rock-salt NdSe (Fm-3m); r²SCAN+rVV10; lightness in the CIE L*a*b* color space 81; CIE a* 1; colour coordinate b* 70; metric chroma C*ab 70
CoNi9Ga2 (P4/mmm); DFT (r2SCAN); lightness in the CIE L*a*b* color space 86; CIE a* -1; colour coordinate b* 3; metric chroma C*ab 3
Au3Sn2 (Fdd2); DFT (r2SCAN); lightness in the CIE L*a*b* color space 90; CIE a* -1; colour coordinate b* 1; metric chroma C*ab 1
HfTiMoRh (F-43m); DFT (r2SCAN); lightness in the CIE L*a*b* color space 79; CIE a* 2; colour coordinate b* -6; metric chroma C*ab 6
B1 ScP; DFT (r2SCAN); lightness in the CIE L*a*b* color space 70; CIE a* 0.00; colour coordinate b* 2; metric chroma C*ab 2
Hf4Zn3In (Pmmm); DFT (r2SCAN); lightness in the CIE L*a*b* color space 76; CIE a* 1; colour coordinate b* 1; metric chroma C*ab 2
Mg3Pd4Al2 (P-3m1); DFT (r2SCAN); lightness in the CIE L*a*b* color space 80; CIE a* 6; colour coordinate b* 28; metric chroma C*ab 28
Pd3Pt3Al2 (Pmmm); DFT (r2SCAN); lightness in the CIE L*a*b* color space 84; CIE a* -3; colour coordinate b* 3; metric chroma C*ab 4
Sc4Ru2CuIn (R-3m); DFT (r2SCAN); lightness in the CIE L*a*b* color space 73; CIE a* -5; colour coordinate b* 1; metric chroma C*ab 5
Mg2Pd (Fd-3m); DFT (r2SCAN); lightness in the CIE L*a*b* color space 85; CIE a* 2; metric chroma C*ab 8
TiPd4Zn2In (P4/mmm); DFT (r2SCAN); lightness in the CIE L*a*b* color space 79; CIE a* -3; colour coordinate b* 5; metric chroma C*ab 6
Ti3N2S (P63/mmc); DFT (r2SCAN); lightness in the CIE L*a*b* color space 88; CIE a* 0.00; colour coordinate b* 13; metric chroma C*ab 13